With MACE-MPA-0 (machine-learned potential), we obtain for zinc-blende AlP a cell volume V (Z = 4) of 165.4 Å³.